1. KAgHgSe2 in C2/m: r²SCAN+rVV10 n(K 3p) per atom summed over filled states 6.0, potassium 3p band centre (filled states only, valence band top at zero) -13.98 eV, n(Ag 4d) per atom summed over filled states 9.8, silver 4d band centre (filled states only, valence band top at zero) -3.87 eV, n(Hg 5d) per atom summed over filled states 9.9, mercury 5d band centre (filled states only, valence band top at zero) -7.07 eV